{"formula": "Si:H glass (49 at.% H, density 1.760 g/cm³)", "xc": "r²SCAN+rVV10", "remark": "a learned potential made the glass", "Young's modulus [GPa]": 46.161, "mean coordination": 3.987, "mean bond length [Å]": 2.339, "formation energy [eV/atom]": 0.153, "pressure [GPa]": 1.511}